Computed values

tetragonal BaSr2CaSb2O in I4mm, no. 107 by HSE06 + SOC => σaa/τ at zero doping and T = 600 K 2.5e-05 ×10¹⁸ per Ω m s, σaa/τ at zero doping and T = 900 K 0.0026 ×10¹⁸ per Ω m s, intrinsic electrical conductivity in the c direction divided by the relaxation time at 600 K 2.9e-06 ×10¹⁸ per Ω m s, intrinsic electrical conductivity in the c direction divided by the relaxation time at 900 K 0.00032 ×10¹⁸ per Ω m s
triclinic Ag2CrF6 in P-1, no. 2 by r²SCAN+U => magnetic moment 0.22 Bohr magnetons per atom
tetragonal In2GaAs2Sb(100) surface in I-4m2, no. 119, 4.3 Å slab by HSE => surface EA 3.85 eV
triclinic Ti3TeO8 in P1, no. 1 by r²SCAN => frequency of the most intense IR-active phonon 669 cm^-1, integrated IR intensity (strongest peak) 4768 km/mol, total infrared intensity 18235 km/mol, highest polar longitudinal optical phonon frequency 963 cm^-1
orthorhombic CsRb3Fe2O4 in Amm2, no. 38 by HSE => conduction-band effective mass 0.73 mₑ
monoclinic InSb2Se in P21/m, no. 11 by r²SCAN+rVV10 => In 5s PDOS at EF (states/eV/In atom) 0.11, In 5p PDOS at EF (states/eV/In atom) 0.079, Sb 5s PDOS at EF (states/eV/Sb atom) 0.033, Sb 5p PDOS at EF (states/eV/Sb atom) 0.21, Se 4p PDOS at EF (states/eV/Se atom) 0.17
Cd3Te2Se in Cc, (101) surface, ending in Cd over CdTe2Se, from the bulk band edges by r²SCAN+rVV10 => surface EA 4.58 eV
monoclinic TlWOCl4 in C2/m, no. 12 by r²SCAN+U+rVV10 => electron effective mass along the b axis 0.58 mₑ, me* along a 11 mₑ
PdAu4Ag4 in I4/mmm by r²SCAN => length of lattice vector a 8.702 angstrom, lattice parameter c 4.053 angstrom
tetragonal BaNiIrGe2 in I-4m2, no. 119 by r²SCAN => width of the hyperbolic frequency range 0.00 eV, mean interband ε″ (800–2500 nm) 25
Al0.56Si0.44O0.69N0.69 glass by r²SCAN+rVV10 (remark: a learned potential made the glass; this method failed its lab check; its conductivities tend to be low) => Allen–Feldman (AF) thermal conductivity at T = 300 K 1.36 W m-1 K-1, thermal diffusivity coefficient at 300 K 0.607 mm²/s
monoclinic Li4HfPtO6 in C2, no. 5 by GGA-PBEsol => polycrystalline shear wave velocity 2.727 km/s, Debye characteristic temperature from elastic data 426.8 K
CsPu2F8 in C2/m by HSE => calculated minimum vertical gap between the valence and conduction bands 0.38 eV
O66.67Te33.33 glass, vanadium atom occupying a tellurium site, site average by HSE (remark: this method failed its lab check; a learned potential made the glass) => effective correlation energy U for charge state 0 0.67 eV
rhombohedral Ca3LaMg8 in R3m, no. 160 by r²SCAN => wavelength of the dip in reflectivity 440 nm, reflectance R(λ_dip) 49 %
film of Ag (111) on RhSi (001) by r²SCAN+rVV10 => interface separation energy 2.11 J/m2, W_adh (upper limit 2 × metal surface energy) 2.11 J/m2, equilibrium wetting angle θeq 45 degrees, equilibrium interface separation deq 2.19 angstrom
triclinic C11H16N2O3 in P-1, no. 2 by HSE => calculated minimum vertical gap between the valence and conduction bands 4.87 eV, calculated band-gap energy (incl. SOC) 4.84 eV
triclinic C15H8FNO2 in P-1, no. 2 by r²SCAN+rVV10 => effective mass of holes at 10° to the b-axis 4.0 mₑ, hole effective mass at 17° from the a axis 6.1 mₑ, hole eff. mass (14° from ab-plane normal) 8.3 mₑ
orthorhombic RbAlVF6 in Imma, no. 74 by r²SCAN+U (remark: has imaginary modes; without LO-TO splitting) => highest optical phonon frequency at Γ 656 cm^-1
trigonal MgTlO6I(11-20) surface in P312, no. 149, 10.4 Å slab by HSE => calculated electronic band gap 2.05 eV
tetragonal Cs4RbAg3F12 in I4/mmm, no. 139 by r²SCAN => magnetic ordering (Curie) temperature 131 K, mean-field estimate of the ordering temperature 232 K, θCW 73 K, magnon band width 189 meV
orthorhombic IrPt2Cu in Cmmm, no. 65 by r²SCAN => mean interband ε″ (800–2500 nm) 58
triclinic C34H30N2NiO12 in P-1, no. 2 by HSE => calculated minimum vertical gap between the valence and conduction bands 3.30 eV
rhombohedral ScAlCr2O6 in R3, no. 146, 300 K by r²SCAN+U => lattice thermal conductivity κL 21 W m-1 K-1, lattice thermal conductivity without isotope scattering 21 W m-1 K-1, lattice thermal conductivity including grain-boundary scattering (100 nm grains) 11 W m-1 K-1, lattice thermal diffusivity 7.1 mm²/s, isochoric heat capacity per unit volume 2.96 MJ/(m³ K), anharmonic phonon linewidth as a percentage of phonon frequency (weighted by heat capacity) 0.84